DFT results

cubic Sc₃MgN (Pm3̄m) was studied in DFT (r2SCAN), where its average atomic basin volume of scandium from Bader analysis equals 16.6 Å3, its average atomic basin volume of magnesium from Bader analysis equals 26.0 Å3 and its average atomic basin volume of nitrogen from Bader analysis equals 15.9 Å3.
Within DFT-LDA, tetragonal CsRbCa₂As₂ (P4mm) is found to have an electron band mass of 0.23 mₑ.
Within r2SCAN+rVV10, monoclinic Li₂Nb₄O₁₁ (C2/m) is found to have an electron effective mass for density of states calculations of 3.4 mₑ, an effective density of states at the conduction band edge at 300 K of 1.6e+20 cm^-3, an energy distance from the lowest conduction band to the next of 0.90 eV, an effective mass of a hole (m*h) of 7.2 mₑ, a density of states effective mass of holes of 11 mₑ and a Nv at 300 K of 9.2e+20 cm^-3.
Within DFT (r2SCAN), DyCuAl (P-62m) is found to have an average atomic basin volume of dysprosium from Bader analysis of 17.3 Å3, an average atomic basin volume of copper from Bader analysis of 22.8 Å3 and an average atomic basin volume of aluminum from Bader analysis of 16.3 Å3.
Na3In2CrO6 (C2/m) was studied in r2SCAN+U shifted to the HSE06 gap, where its energy at which direct absorption first reaches 1 per micrometre equals 4.63 eV, its calculated E_onset − Eg equals 0.86 eV, its energy at which direct absorption first reaches 10 per micrometre equals 5.13 eV, its absorption coefficient at 589 nm from direct transitions equals 0.00 per μm and its ideal solar cell efficiency η (thickness L = 0.5 μm, direct absorption) equals 0.0 %.
Within DD-RSH-CAM, In on Bi's site in BiIn3S4 (Cc) is found to have a trap level Et − Ev (2+/+) of 1.22 eV, a trap depth Ec − Et (2+/+) of 0.04 eV, a trap level Et − Ev (+/0) of 1.25 eV and a trap depth Ec − Et (+/0) of 0.01 eV.
Within r2SCAN+rVV10, Ag2BiAsTe4 (P2/m) is found to have a Drude plasma energy ħΩ_p of 2.11 eV, a vF,rms of 4.95 ×10⁵ m/s, an interconnect figure of merit ρλ of 59.3 ×10⁻¹⁶ Ω m², a minimum plasma energy ħω_p of 2.02 eV, a maximum plasma frequency of 2.26 eV and a ρ0λ along the best axis of 54.1 ×10⁻¹⁶ Ω m².
Within hybrid DFT (HSE06), kesterite Cu₂ZnGeS₄ (I4̄) (under biaxial strain of -1.5% in the (110) plane) is found to have a frequency of the lowest Γ-point optical mode (negative values denote imaginary frequencies) of 73.18 1/cm.
triclinic LaBN₂ (P1̄) (at a temperature of 600 K) was studied in DFT (r2SCAN), where its lattice thermal conductivity κL of an individual 100 nm crystallite along the a axis equals 1.7 W/mK, its κL along b in a single 100 nm grain equals 1.5 W/mK and its c-axis κph within one 100 nm crystallite equals 2.0 W/mK.
monoclinic Pt₂Te (C2/m) was studied in DFT (r2SCAN), where its per-atom electron population of the occupied Pt(5d) states equals 9.0, its platinum 5d band centre (filled states only, Fermi level at zero) equals -3.20 eV, its per-atom electron population of the occupied Te(5s) states equals 1.8, its tellurium 5s band centre (filled states only, Fermi level at zero) equals -12.33 eV, its per-atom electron population of the occupied Te(5p) states equals 3.9 and its tellurium 5p band centre (filled states only, Fermi level at zero) equals -4.69 eV.
A S vacancy defect (VS) in tetragonal BaS₃ (P4̄2₁m) (Wyckoff position 4e (0.18, 0.68, 0.48), at the chemical potential limit most favorable to the defect) was studied in r2SCAN+rVV10 with HSE06 band edges (remark: further charges may be stable), where its formation energy with the Fermi level at midgap equals 0.80 eV.
A substitutional Cl impurity at the O site (ClO) in cubic In₂Ge₂O₇ (Fd3̄m) (Wyckoff position 48f (0.42, 0.12, 0.12)) was studied in r2SCAN with HSE06 band edges (remark: further charges may be stable), where its trap level Et − Ev (+/0) equals 3.08 eV and its trap depth Ec − Et (+/0) equals 0.01 eV.
Within DFT (r2SCAN), the (101) face of tetragonal RbAg₂AsS₄ (I4̄2m) is found to have a specific surface energy of 0.22 J m⁻².
orthorhombic Nb₅Pb (Cmmm) was studied in PET-OMAD-S (machine-learned potential), where its formation energy equals 0.08 eV atom⁻¹.
BaSrF2 (C2/m) was studied in hybrid DFT (HSE06), where its average volume per atom equals 28.6 Å³ per atom.
RbK3Cu2P2 (Pm) was studied in r2SCAN+rVV10, where its first-neighbor distance r(Cu–P) equals 2.22 Å, its first-neighbor distance r(K–P) equals 3.31 Å, its distance between nearest potassium atoms equals 3.33 Å and its first-neighbor distance r(Rb–K) equals 3.34 Å.
Within DFT (r2SCAN), orthorhombic LaNiGa₂ (Cmmm) is found to have a ratio of absorption cross-section to particle volume for a small sphere suspended in water at wavelengths of 400 to 700 nm of 19 μm²/μm³ and a ratio of absorption cross-section to particle volume for a small sphere suspended in water at wavelengths of 700 to 1350 nm of 6.8 μm²/μm³.
Within DFT (PBEsol), monoclinic NiTi (P2₁/m) is found to have a mean density of states in a window of roughly ±0.4 eV centred on EF of 0.929 states/eV per atom.
A sheet of Bi2O2ClBr (+1% biaxial strain in its plane) was studied in DFT (PBEsol) (remark: doubtful), where its IP equals 7.33 eV.
Within DFT (r2SCAN), cubic InTi₄S₈ (F4̄3m) is found to have a volumetric mass density of 3.54 g/cm^3, a decomposition energy ΔEd (compound minus competing phases) of 2 meV atom⁻¹, a cohesive energy Ec of 4.88 eV atom⁻¹ and a density of states at the Fermi energy of 0.13 per eV per atom.
Cr2Sn2S5 (Cmcm) was studied in r2SCAN+rVV10, where its formation energy equals -0.69 eV atom⁻¹.
Within r2SCAN+rVV10, triclinic Cu₂AsBr₅ (P1) is found to have an electron band mass of 1.50 mₑ.
Within r2SCAN + SOC, free holes in orthorhombic La₂ZrO₅ (Pnma) is found to have a (S²σ/τ)_max at T = 300 K of 9.5 ×10¹⁰ W/(m K² s).
Within DFT (r2SCAN), monoclinic Ba₂TiSiP₄ (C2/m) is found to have a formation energy of -0.83 eV atom⁻¹.
Within BEEF-vdW, a two-dimensional crystal of monoclinic HfSn₂S₄Se₂ (C2/m) (3-layer stack) is found to have a cleaving energy of 0.21 J m⁻².
tetragonal Ca₂PdPt₃Ge₄ (P4̄m2) was studied in DFT (r2SCAN), where its Ca 3d partial density of states at the Fermi level per eV per Ca atom equals 0.34, its Pd 4d partial density of states at the Fermi level per eV per Pd atom equals 0.33, its Pt 5d partial density of states at the Fermi level per eV per Pt atom equals 0.32, its Ge 4s partial density of states at the Fermi level per eV per Ge atom equals 0.051 and its Ge 4p partial density of states at the Fermi level per eV per Ge atom equals 0.43.
Within DFT (r2SCAN), orthorhombic YFeAl₂ (Cmcm) is found to have a principal EFG component Vzz at the Y site of 5.22 ×10²¹ V/m², an yttrium electric field gradient (EFG) asymmetry parameter of 0.94, a principal EFG component Vzz at the Fe site of -2.84 ×10²¹ V/m², an iron electric field gradient (EFG) asymmetry parameter of 0.48, a principal EFG component Vzz at the Al site of 2.24 ×10²¹ V/m² and an aluminum electric field gradient (EFG) asymmetry parameter of 0.15.
Within hybrid DFT (HSE06), a neutral Al-on-Hf antisite in YHfNi2Al4 (Amm2) (32-atom cell, from the pure elements) (remark: doubtful: it includes the strain energy of another functional's geometry) is found to have an energy of formation of 1.22 eV.
CuGe12Si16P3 (P1) was studied in r2SCAN, of the electrons alone, at long wavelengths, where its birefringence δ equals 0.085 and its refraction index equals 3.861.
tetragonal CaCoCH (P4₂/mmc) (double counting: fixed, bands: pbesol, kelvin: 600) was studied in PBEsol+DMFT at 600 K with a fixed double counting, where its magnetic-ion character at the poorer band edge in DMFT, set to 0 if gapless or if a wide band determines the gap equals 0.00 %.
An Y vacancy defect (VY) in yttrium gallium garnet (Y₃Ga₅O₁₂) was studied in r2SCAN with HSE06 band edges (remark: further charges may be stable), where its unpaired electron count at charge -2 equals 1 and its unpaired electron count at charge -3 equals 0.00.
Within r2SCAN+rVV10, monoclinic CoFeSe₄ (P2/m) is found to have a bulk elastic modulus of 51 GPa.